V2RuN [P63/mmc] / r2SCAN meta-GGA / size of the Ru NMR quadrupolar coupling CQ: 55.5 MHz / highest zero-field quadrupole resonance frequency of the Ru nuclei: 16.7 MHz / EFG Vzz (N): 0.09 ×10²¹ V/m² / asymmetry parameter η of the N EFG tensor: 0.00 / size of the N NMR quadrupolar coupling CQ: 0.047 MHz / highest zero-field quadrupole resonance frequency of the N nuclei: 0.035 MHz
KRu2(P2O7)2 [P-1, triclinic] / r2SCAN meta-GGA / net magnetization: 0.14 μB/atom
Sr2La3Sn4 [P21/c, monoclinic] / r2SCAN meta-GGA / Sr 4d partial density of states at the Fermi level per eV per Sr atom: 0.20 / La 5d partial density of states at the Fermi level per eV per La atom: 0.58 / La 4f partial density of states at the Fermi level per eV per La atom: 0.043 / Sn 5s partial density of states at the Fermi level per eV per Sn atom: 0.011 / Sn 5p partial density of states at the Fermi level per eV per Sn atom: 0.15
GdCoPb5 [P4/mmm, tetragonal], on the lattice of GdCoIn5 / PBEsol+U+SOC / mean density of states in a window of roughly ±0.2 eV centred on EF: 0.597 states/eV per atom / highest spin magnetic moment among all atomic sites: 6.900 Bohr magnetons / max. abs. orbital moment on a single atom: 0.053 Bohr magnetons